First-principles data

formula  space group  theory  theoretical band gap [eV]
CrRuBr6  C2/m, no. 12  r2SCAN+rVV10  0.00